According to r2SCAN, Gd2BiAuO6 [P-1, #2] has an E_above_hull of 35 meV atom⁻¹, a cohesive energy of 5.33 eV/atom, a density of 9.39 g/cc and a DFT+SOC formation energy of -2.213 eV/atom.
According to r2SCAN+SOC, Mg3MnN4 [Pmn2_1, #31] has a Mn orbital moment for magnetization along the c axis of -0.012 μB and a Mn orbital magnetic moment (spin quantization axis along b) of -0.010 μB.
According to r2SCAN+rVV10, Pnma CaTiO3(010) on R-3m RbLaO2(10-14) has a work of separation of 2.40 J/m2, a shortest interatomic distance across the interface of 1.91 Å and an interface dipole of 3.06 eV.
At the r2SCAN+rVV10 level, a-(SiO2)0.506(Al2O3)0.235(CaO)0.259 (remark: a learned potential made the glass) shows a density of 2.75 g/cc.
At the r2SCAN level, Fe2Pt3Al [Cmmm] shows a d ln μ/d ln V of the magnetic moment μ of 0.31 and a bulk modulus under hydrostatic loading of 213 GPa.
According to r2SCAN+rVV10, Tl2CdCl8 [C2/m] (orbitals: Cd Cl Tl) has an area-normalized exfoliation energy of 11.2 meV Å⁻², a proportion of cadmium s states at the top of the valence band of a free-standing single layer of 0.00 %, a Cd d character at the valence band maximum of the free-standing monolayer of 3 %, a proportion of chlorine s states at the top of the valence band of a free-standing single layer of 0.00 %, a Cl p contribution to the monolayer valence band maximum of 97 % and a proportion of thallium s states at the top of the valence band of a free-standing single layer of 0.00 %.
At the r2SCAN level, RbZnBP2O8 [P-1] (at 300 K) shows a median group velocity of heat-carrying phonons along the direction of highest thermal conductivity of 1.6 km/s and a median heat-carrier lifetime in the most thermally conductive direction of 2.8 ps.
At the r2SCAN level, Nb6PtSn [Pm-3, #200] shows a minimum Nb–Nb interatomic distance of 2.55 Å, a shortest Nb–Pt bond length of 2.91 Å and a shortest Nb–Sn bond length of 2.94 Å.